Formula  Space group  Case  Theory  Result
Na3FeSe3  P21/c  -  r2SCAN shifted to the HSE06 gap  static index of refraction (electronic only) 2.24; electronic part of the relative permittivity (εel) 5.01; real part of the complex refractive index at 589 nm 2.56; long-wavelength birefringence 0.071; refractive-index anisotropy at 589 nm 0.124; lowest photon energy with direct absorption coefficient α_dir ≥ 1 μm⁻¹ 2.38 eV
monoclinic I3LiMn  C2/m, monoclinic  -  r2SCAN+U+rVV10  NN Mn–I separation 2.70 Å; NN Li–I separation 2.84 Å
CaMgSi2P4  I-4  -  DFT-HSE06  calculated band gap Eg 1.98 eV
Y6PdTe2  P-62m  -  r2SCAN+rVV10  total magnetic moment per atom 0.09 Bohr magnetons per atom
Sr2Ga2SiO7  P21  at 600 K  DFT-r2SCAN  50% thermal conductivity accumulation frequency 44 cm^-1; 90% thermal conductivity accumulation frequency 180 cm^-1
monoclinic Cu4GaNi  C2/m, monoclinic  -  DFT-r2SCAN  avg. Bader charge (Ni) -0.14 e; avg. Bader charge (Cu) -0.04 e; avg. Bader charge (Ga) 0.30 e
Ir4PtNi  Pm  -  MACE-MPA-0 (machine-learned potential)  lowest optical phonon frequency at Γ (imaginary shown as negative) 68.63 cm^-1
Sr2PdGa5  Cmcm  -  DFT-r2SCAN  imaginary dielectric function ε2 (interband only) at 0.5 eV 72; imaginary dielectric function ε2 (interband only) at 0.75 eV 58; imaginary dielectric function ε2 (interband only) at 1 eV 41; imaginary dielectric function ε2 (interband only) at 1.25 eV 39; imaginary dielectric function ε2 (interband only) at 1.5 eV 32; imaginary dielectric function ε2 (interband only) at 2 eV 22